Computed values

- GaHf₃Sb₂Ti₃ [P6̄2m]: r²SCAN resistivity × MFP, worst axis 88.8 ×10⁻¹⁶ Ω m²
- AsLa₅Pb₃ [P6₃/mcm]: r²SCAN resistivity × MFP, worst axis 397 ×10⁻¹⁶ Ω m²
- FeNb₄S₈ [C2/m]: r2SCAN+rVV10 resistivity × MFP, worst axis 127 ×10⁻¹⁶ Ω m²
- Ba2IrZn2 [C2/m]: r²SCAN resistivity × MFP, worst axis 39.0 ×10⁻¹⁶ Ω m²